Sc2SbAsO8 [P-1]; DFT-r2SCAN; average distance between As and its 6 nearest neighbours 1.854 angstrom